Task: estimate the PBEsol result for BaCu₂In₃ in No. 191.
Answer: density 7.51 g/cc and density of states at the Fermi energy 0.37 per eV per atom

Q: What does r2SCAN+rVV10 give for S₈Ta in No. 1?
A: The density is 3.21 g/cc, the E_compound − E_competing phases is 72 meV/atom and the atomization energy per atom is 4.02 eV/atom.

Q: What does r2SCAN give for Bi₂O₂S in No. 58?
A: The density is 8.87 g/cc, the E_compound − E_competing phases is -29 meV/atom and the atomization energy per atom is 3.68 eV/atom.

Task: estimate the r2SCAN result for FeGeTi in No. 189.
Answer: density 6.93 g/cc, E_compound − E_competing phases -29 meV/atom, atomization energy per atom 4.91 eV/atom and density of states at the Fermi energy 0.51 per eV per atom